Within GGA-PBE, Pt5NiSn5 [P21/m] is found to have a unit cell volume (22 atoms) of 438.0 Å³ and a volume per atom of 19.91 Å³.
Within GGA-PBEsol, Mg3Zr2TiN6 [C2/m] is found to have a unit cell volume (24 atoms) of 259.0 Å³.
Al2TiO5 [C2/m] was studied in r²SCAN, where its unit cell volume equals 164.0 Å³, its number of atoms in the cell equals 16 and its volume per atom equals 10.25 Å³.
Within r²SCAN+U, RaBaFeWO6 [P42/mmc] is found to have a cell volume V of 278.0 Å³ and a number of formula units Z of 2.
Within r²SCAN, Fe3Cu5 [P21/m] is found to have a cell volume of 556.3 Å³ and a number of atoms in the cell of 48.
D019 Mg3Al was studied in PET-MAD-S 1.6 (machine-learned potential), where its unit cell volume (Z = 2) equals 163.8 Å³.
Lu2TlC [P63/mmc] was studied in r²SCAN, where its cell volume (8 atoms) equals 167.9 Å³.
CrFe3Ir12 [P4/mmm] was studied in r²SCAN, where its cell volume V equals 220.6 Å³ and its number of atoms in the cell equals 16.
ordered SnS1.5Se0.5 [C2/m] was studied in PBE+D3(BJ), where its unit-cell volume (24 atoms) equals 563.0 Å³.
RbTl2Tb3S6 [C2/m] was studied in MACE-MPA-0+D3(BJ) (machine-learned potential), where its unit cell volume equals 625.7 Å³ and its number of atoms in the cell equals 24.
ZnGeO3 [C2/m] was studied in GGA-PBE, where its volume of the unit cell (20 atoms) equals 219.1 Å³.
Li2O [P42/mnm] was studied in LDA, where its unit cell volume (Z = 2) equals 54.28 Å³ and its volume per atom equals 9.047 Å³.
AuPdSn [F-43m] was studied in PET-OMAD-S (machine-learned potential), where its unit-cell volume (Z = 4) equals 245.0 Å³ and its volume per atom equals 20.42 Å³.
Within r²SCAN+SOC, CaLaAuZn [F-43m] is found to have a unit cell volume (16 atoms) of 401.8 Å³.
Within rev-vdW-DF2, AsClF6 [P1] is found to have a conventional cell volume (Z = 1) of 136.1 Å³.
Within GGA-PBEsol, LaB3C3 [R3m] is found to have a volume of the unit cell (hexagonal axes) of 205.9 Å³ and a number of formula units Z of 3.